DFT results

According to Tersoff (force field), Si3C (R3m) has a cell volume (hexagonal axes, 12 atoms) of 173.5 Å³ and a volume per atom of 14.46 Å³.
At the HSEsol level, BeB2S4 (I-4) shows a cell volume (Z = 2) of 191.9 Å³ and a volume per atom of 13.71 Å³.
At the r2SCAN+rVV10 level, TaBSe (Cmcm) shows a cell volume (Z = 4) of 177.2 Å³.
According to PET-OMat-S (machine-learned potential), Sc2AlN3 (Immm) has a cell volume (Z = 2) of 127.2 Å³.
According to r2SCAN, ordered Mg0.8Cd0.2Te (R3m) has a cell volume (hexagonal axes, 30 atoms) of 1023 Å³ and a volume per atom of 34.10 Å³.
According to MACE-MPA-0 (machine-learned potential), InGa2As2Sb (P3m1) has a cell volume of 167.5 Å³ and a number of atoms in the cell of 6.
According to PBE, full-Heusler NbFe2Al has a cell volume of 206.1 Å³ and a number of atoms in the cell of 16.
At the MACE-MPA-0+D3(BJ) (machine-learned potential) level, In4Al3GaS4Se4 (Pm) shows a cell volume (16 atoms) of 411.5 Å³.
At the PBE level, Ga3SbAs2 (P3m1) shows a cell volume (Z = 1) of 155.9 Å³ and a volume per atom of 25.98 Å³.
At the HSE12s level, TiMo3N4 (P-3m1) shows a cell volume (8 atoms) of 76.74 Å³.
According to PBEsol, NaSnH (P21/m) has a cell volume (Z = 2) of 124.6 Å³.
At the r2SCANh level, TeSeO4 (Ima2) shows a cell volume (24 atoms) of 375.8 Å³ and a volume per atom of 15.66 Å³.
According to r2SCAN, K4Ba4Bi4HfSn3O24 (I-42m) has a cell volume (80 atoms) of 1147 Å³.
According to PBEsol, ScAlIr2 (P4/mmm) has a cell volume of 58.95 Å³ and a number of formula units Z of 1.
At the r2SCAN+rVV10 level, Pt2H (P-6m2) shows a cell volume (6 atoms) of 73.08 Å³.
According to vdW-DF-cx, C15 LaIr2 has a cell volume (Z = 8) of 447.7 Å³.